DFT results

According to DFT (PBEsol), rhombohedral B₅P₂As₂Sb [R3m] has a cell volume V (hexagonal axes, 30 atoms) of 406.7 Å³. At the rVV10 level, orthorhombic HfZrSe₁₀ [Amm2] shows a cell volume V of 647.7 Å³ and a number of formula units Z of 2. At the PBEsol+D3(BJ) level, NaBaSF [P4/nmm] shows a cell volume V (8 atoms) of 170.5 Å³. At the RPBE level, HfZrGeSnO8 [I-4] shows a cell volume V of 275.7 Å³ and a number of formula units Z of 2. At the DFT (PBEsol) level, orthorhombic Mn₂CuAl [Pmmm] shows a cell volume V (4 atoms) of 49.55 Å³ and a volume per atom of 12.39 Å³. At the r2SCAN meta-GGA level, monoclinic La₂Ni₃Si₂ [C2/m] shows a cell volume V (14 atoms) of 249.8 Å³ and a volume per atom of 17.84 Å³. According to r²SCAN+rVV10, In2GeSe5 [Pc] has a cell volume V of 1832 Å³, a number of atoms in the cell of 64 and a volume per atom of 28.62 Å³. At the r2SCAN meta-GGA level, cubic TcSb [P2₁3] shows a cell volume V of 144.8 Å³, a number of atoms in the cell of 8 and a volume per atom of 18.10 Å³. According to DFT (PBEsol), WTa2Nb4 [C2/m] has a cell volume V of 240.9 Å³ and a number of formula units Z of 2. At the r²SCAN+U level, Mg2FeNb2O8 [C2/c] shows a cell volume V of 584.0 Å³ and a number of formula units Z of 4. At the DFT (PBEsol) level, orthorhombic InAu₃S₂ [Pmma] shows a cell volume V (Z = 2) of 317.8 Å³. At the r²SCAN+rVV10 level, cubic CsSiCl₃ [Pm3̄m] shows a cell volume V (5 atoms) of 134.8 Å³ and a volume per atom of 26.97 Å³. According to r2SCAN meta-GGA, tetragonal Fe₂NiAl₃ [P4/mmm] has a cell volume V of 69.33 Å³ and a number of formula units Z of 1. According to r2SCAN meta-GGA, monoclinic Si₂₆BC₂₄N [Pm] has a cell volume V of 539.8 Å³ and a number of formula units Z of 1. At the MACE-MPA-0 (machine-learned potential) level, tetragonal Cr₃FeAl₄ [P4/mmm] (remark: not the ground state) shows a cell volume V of 107.9 Å³ and a number of atoms in the cell of 8. At the r²SCAN+rVV10 level, triclinic Nb₂KrF₁₂ [P1̄] shows a cell volume V of 455.1 Å³, a number of atoms in the cell of 30 and a volume per atom of 15.17 Å³.